First-principles data

r2SCAN+rVV10 run on Pb(110)/HfGeTe4(010) finished: shortest distance across = 3.07 Å, interface dipole = -0.655 eV
r2SCAN run on antiperovskite Nd3InN (Pm-3m) finished: colour CIELAB (L*) = 80, colour CIELAB (a*) = 2, colour CIELAB (b*) = 6, colour CIELAB (C*) = 6
r2SCAN run on cubic Hg2Ru2O7 (Fd-3m) finished: mean Bader charge (Hg) = 1.15 e, mean Bader charge (Ru) = 2.17 e, mean Bader charge (O) = -0.95 e
r2SCAN run on Ni0.25Pt0.75Si (Pnma), random alloy finished: mixing energy = 5.3 meV/atom, interaction parameter = 0.056 eV per shared site, density = 10.96 g/cm³, volume above Vegard's law = 0.6 %
r2SCAN run on Sr2AcNbO6 (P21/c) finished: energy above hull = 41 meV/atom, cohesive energy = 6.31 eV/atom, density = 6.31 g/cm³, formation energy with spin-orbit coupling = -3.246 eV/atom
r2SCAN run on BiZnO3 (R3) finished: refractive indices for light polarised (across c) = 2.595, refractive indices for light polarised (along c) = 2.435
r2SCAN+rVV10 run on trigonal CrSe2 (P-3m1) finished: volume = 20.3 Å³/atom
r2SCAN run on orthorhombic Sc3Cu4Ge2Si2 (Immm) finished: superconducting temperature at other mu star (0.10) = 0.00 K, superconducting temperature at other mu star (0.16) = 0.00 K
r2SCAN run on Mg2Co3Cu (R-3m) finished: quadrupole coupling size (Co) = 40.2 MHz, highest NQR line (Co) = 8.05 MHz, field gradient Vzz (Cu) = -7.06 ×10²¹ V/m², field gradient's asymmetry (Cu) = 0.00, quadrupole coupling size (Cu) = 37.5 MHz, highest NQR line (Cu) = 18.8 MHz
r2SCAN run on orthorhombic TlEr2Cu3S5 (Cmcm) (remark: 4f levels left out) finished: energy above hull = 0.0 meV/atom, density = 6.77 g/cm³, formation energy with spin-orbit coupling = -1.277 eV/atom
r2SCAN+rVV10 run on NbTeBr3 (P2/c) finished: field gradient Vzz (Nb) = -12.7 ×10²¹ V/m², field gradient's asymmetry (Nb) = 0.29, quadrupole coupling size (Nb) = 98.0 MHz, highest NQR line (Nb) = 16.2 MHz, field gradient Vzz (Te) = 48.0 ×10²¹ V/m², field gradient's asymmetry (Te) = 0.35
PET-OMat-S (machine-learned potential) run on orthorhombic Ni2CuAl3 (Cmmm) finished: lowest optical phonon at the zone centre (negative if imaginary) = 74.73 cm⁻¹
r2SCAN run on orthorhombic Sc2Ir5Sb (Pbam) finished: absorption of a small sphere in water (400 to 700 nm) = 8.2 μm²/μm³, absorption of a small sphere in water (700 to 1350 nm) = 3.2 μm²/μm³
HSE06 run on orthorhombic RuGa2 (Fddd), (001) biaxial strain, ε∥ = +1%, ε⊥ = 0 finished: theoretical band gap = 0.62 eV; vs measured: unstrained RuGa2 (Fddd): optical gap = 0.85 eV (298 K)
r2SCAN+rVV10 run on orthorhombic Rb5Nb2S4Br9 (Immm) finished: nearest neighbours (S–S) = 2.01 Å, nearest neighbours (Nb–S) = 2.50 Å, nearest neighbours (Nb–Br) = 2.68 Å, nearest neighbours (Rb–Br) = 3.30 Å
r2SCAN run on tetragonal Ta9WRe3Ru2 (I4mm) finished: volume = 16.5 Å³/atom
PBEsol run on YAuIn (P31m), neutral Au-on-Y antisite, 27-atom cell finished: density of states within about 0.4 eV of the Fermi level = 0.459 states/eV per atom
r2SCAN run on monoclinic La12Co5Ga (C2/m) finished: mean Bader basin volume (La) = 28.5 Å³, mean Bader basin volume (Co) = 23.2 Å³, mean Bader basin volume (Ga) = 38.6 Å³
r2SCAN+rVV10 run on Au(111)/PbF2(111) (fluorite type) stack finished: spacing = 2.64 Å
r2SCAN+rVV10 shifted to the HSE06 gap run on rhombohedral RaSrSe2 (R-3m) finished: refractive index at 589 nm (across c) = 2.29, refractive index at 589 nm (along c) = 2.30
r2SCAN+rVV10 run on LiRhO2(10-14)/BaSnO3(100) finished: work of separation = 2.61 J/m², shortest distance across = 2.07 Å, interface dipole = 0.166 eV
r2SCAN run on monoclinic Cm(OH)2Br (P21/m) finished: electron density of states mass = 26 m_e, effective density of conduction states at 300 K = 3.3e+21 per cm³, distance to the next conduction band of its spin = 0.00 eV, hole mass = 2.0 m_e, hole density of states mass = 3.6 m_e, effective density of valence states at 300 K = 1.7e+20 per cm³
r2SCAN+rVV10 run on glassy tantalum gallium titanium oxide (Ga/(Ta+Ga+Ti) = 0.37, Ti/(Ta+Ga+Ti) = 0.25) (remark: a learned potential made the glass) finished: Cahill-Pohl minimum thermal conductivity at 300 K = 0.87 W/(m K), Cahill-Pohl minimum thermal conductivity at high temperature = 0.95 W/(m K), longitudinal speed of sound = 4.55 km/s, transverse speed of sound = 2.43 km/s
r2SCAN with spin–orbit coupling run on monoclinic In2Te2Se (Cc) finished: undoped Seebeck coefficient with scattering by density of states (600 K) = -954 μV/K, undoped Seebeck coefficient with scattering by density of states (900 K) = -636 μV/K
r2SCAN run on tetragonal LaRhPtAl2 (P4/nmm) finished: width of hyperbolic range = 0.00 eV, mean interband ε2 from 800 to 2500 nm = 41
r2SCAN run on tetragonal MnCoAl2(100) slab (P4/mmm), MnCo-terminated, with 2 Al beneath and, on the other side, terminated by 2 Al, with MnCo beneath finished: mean surface energy = 2.30 J/m², mean tensile surface stress averaged over directions = 1.5 N/m
optPBE-vdW run on cubic La2Si2O7 (Fd-3m) (remark: doubtful: it includes the strain energy of another functional's geometry) finished: formation energy = -3.06 eV/atom
PBEsol run on trigonal B2Al4Sb5As (P3m1) finished: bulk modulus = 64 GPa
r2SCAN+rVV10 run on KZnAs (P63/mmc) finished: gap slope with pressure = 110 meV/GPa, theoretical gap slope with log volume = -3.67 eV, theoretical least direct gap slope with log volume = -3.67 eV, hydrostatic bulk modulus = 33.3 GPa
r2SCAN run on trigonal Tl2Cr2SnS6 (P-31m) finished: field gradient Vzz (Tl) = -12.0 ×10²¹ V/m², field gradient's asymmetry (Tl) = 0.01, field gradient Vzz (Cr) = 0.42 ×10²¹ V/m², field gradient's asymmetry (Cr) = 0.50, quadrupole coupling size (Cr) = 1.52 MHz, highest NQR line (Cr) = 0.793 MHz
HSE06 run on orthorhombic BaY2CuO5 (Pnma) finished: electronic permittivity = 4.18, refractive index = 2.04, birefringence = 0.053, reflectance below the gap = 0.118, electronic polarisability = 15.1 Å³ per formula unit
HSE06 run on CsK6NaGe4Si4 (P21/c) finished: theoretical least direct gap = 1.60 eV, theoretical band gap with spin-orbit coupling = 1.57 eV